Computed values

- Ba2RuIrGa6 [Fm-3m], 99Ru Mössbauer resonance: DFT-r2SCAN isomer shift against Ru metal (Ru) -0.31 mm/s, quadrupole coupling (Ru) 0.00 mm/s
- AgRu(PO4)2 [C2/m], 99Ru Mössbauer spectrum: DFT-r2SCAN isomer shift against Ru metal (Ru) -0.16 mm/s, quadrupole coupling (Ru) -0.57 mm/s, field gradient Vzz (Ru) -7.30 ×10²¹ V/m², field gradient's asymmetry (Ru) 0.84
- Y3Ru [Pnma], 99Ru Mössbauer resonance: DFT-r2SCAN isomer shift against Ru metal (Ru) 0.25 mm/s, quadrupole coupling (Ru) 0.47 mm/s, field gradient Vzz (Ru) 6.02 ×10²¹ V/m², field gradient's asymmetry (Ru) 0.21
- Rb2KRuO4 [C2], 99Ru Mössbauer resonance: DFT-r2SCAN isomer shift against Ru metal (Ru) 0.23 mm/s, quadrupole coupling (Ru) 0.15 mm/s, field gradient Vzz (Ru) 1.99 ×10²¹ V/m², field gradient's asymmetry (Ru) 0.94
- CoRuGaAl [F-43m], 99Ru Mössbauer resonance: DFT-r2SCAN isomer shift against Ru metal (Ru) -0.39 mm/s, quadrupole coupling (Ru) -0.01 mm/s, field gradient Vzz (Ru) -0.187 ×10²¹ V/m², field gradient's asymmetry (Ru) 0.00
- CsRuH2F8 [C2/m], 99Ru Mössbauer spectrum: DFT-r2SCAN isomer shift against Ru metal (Ru) 0.08 mm/s, quadrupole coupling (Ru) 0.28 mm/s, field gradient Vzz (Ru) 3.65 ×10²¹ V/m², field gradient's asymmetry (Ru) 0.33
- Zr3RuCu2 [P-3m1], 99Ru Mössbauer spectrum: DFT-r2SCAN isomer shift against Ru metal (Ru) 0.26 mm/s, quadrupole coupling (Ru) -0.12 mm/s, field gradient Vzz (Ru) -1.51 ×10²¹ V/m², field gradient's asymmetry (Ru) 0.00
- Y2Mg3Ru2 [C2/m], 99Ru Mössbauer resonance: DFT-r2SCAN isomer shift against Ru metal (Ru) 0.13 mm/s, quadrupole coupling (Ru) 0.31 mm/s, field gradient Vzz (Ru) 3.99 ×10²¹ V/m², field gradient's asymmetry (Ru) 0.05
- CuRuO4 [Pnc2], 99Ru Mössbauer spectrum: DFT-r2SCAN isomer shift against Ru metal (Ru) 0.13 mm/s, quadrupole coupling (Ru) -1.05 mm/s, field gradient Vzz (Ru) -13.6 ×10²¹ V/m², field gradient's asymmetry (Ru) 0.13
- Mn3RuN [Pmmm], 99Ru Mössbauer resonance: DFT-r2SCAN isomer shift against Ru metal (Ru) -0.10 mm/s, quadrupole coupling (Ru) 0.30 mm/s, field gradient Vzz (Ru) 3.89 ×10²¹ V/m², field gradient's asymmetry (Ru) 0.77
- CaRu2B6 [Immm], 99Ru Mössbauer resonance: DFT-r2SCAN isomer shift against Ru metal (Ru) -0.23 mm/s, quadrupole coupling (Ru) 0.51 mm/s, field gradient Vzz (Ru) 6.52 ×10²¹ V/m², field gradient's asymmetry (Ru) 0.94
- HfRuRhZn [Pmmm], 99Ru Mössbauer resonance: DFT-r2SCAN isomer shift against Ru metal (Ru) -0.36 mm/s, quadrupole coupling (Ru) -0.57 mm/s, field gradient Vzz (Ru) -7.39 ×10²¹ V/m², field gradient's asymmetry (Ru) 0.12
- ZrTiRu [Cmcm], 99Ru Mössbauer spectrum: DFT-r2SCAN isomer shift against Ru metal (Ru) 0.05 mm/s, quadrupole coupling (Ru) -0.02 mm/s, field gradient Vzz (Ru) -0.30 ×10²¹ V/m², field gradient's asymmetry (Ru) 0.12
- AgCuRuO4 [Imma], 99Ru Mössbauer resonance: DFT-r2SCAN isomer shift against Ru metal (Ru) -0.08 mm/s, quadrupole coupling (Ru) -0.44 mm/s, field gradient Vzz (Ru) -5.69 ×10²¹ V/m², field gradient's asymmetry (Ru) 0.86
- Ru2PtGa4 [I4/mmm], 99Ru Mössbauer spectrum: DFT-r2SCAN isomer shift against Ru metal (Ru) -0.62 mm/s, quadrupole coupling (Ru) 0.39 mm/s, field gradient Vzz (Ru) 5.08 ×10²¹ V/m², field gradient's asymmetry (Ru) 0.31
- YRu2Al2B [P4/mmm], 99Ru Mössbauer resonance: DFT-r2SCAN isomer shift against Ru metal (Ru) -0.26 mm/s, quadrupole coupling (Ru) 0.44 mm/s, field gradient Vzz (Ru) 5.63 ×10²¹ V/m², field gradient's asymmetry (Ru) 0.97